{"formula": "Hf2TiO6", "sg": "P42/mnm", "case": "compare: mixture", "xc": "DFT (PBEsol)", "V_0 (PBEsol) [A^3/atom]": 11.73, "PBEsol formation enthalpy ΔH_f at 0 K [eV/atom]": -3.356}